First-principles data

[r²SCAN] IrFeZr₂ in P4/mmm: average net Bader charge per Zr atom = 1.48 e, average net Bader charge per Fe atom = -1.17 e, average net Bader charge per Ir atom = -1.79 e
[r²SCAN+rVV10] Ag(C₆H₄N₂)₂(NO₃) in C2: ΔH_f = 0.03 eV per atom
[r²SCAN] Mn3Co in P4/mmm: total magnetic moment per atom = 1.18 μB per atom
[r²SCAN+U] NiMgSrF₆ in P3̄1c: energy separation to the next valence band of the same spin = 0.00 eV, absolute energy difference between the majority- and minority-spin VBMs = 0.12 eV
[HSE06] tetragonal SiS₂: theoretical maximum gap around the Fermi energy = 4.197 eV, theoretical E_LUMO − E_HOMO = 4.197 eV
[r²SCAN] CoV₈ in I4/mmm: shear elastic modulus = 51 GPa
[r²SCAN+rVV10] GaCa₄N in Cmcm: gallium electric field gradient (V_zz) = -4.46 ×10²¹ V/m², EFG asymmetry (Ga) = 0.61, modulus of the gallium nuclear quadrupole coupling e²Qq/h = 18.5 MHz, highest-frequency Ga NQR line = 9.79 MHz, nitrogen electric field gradient (V_zz) = -0.80 ×10²¹ V/m², EFG asymmetry (N) = 0.53
[r²SCAN] AuAgNi in P4/nmm: magnetic polarization J = 0.17 T, spin polarization at E_F = -53 %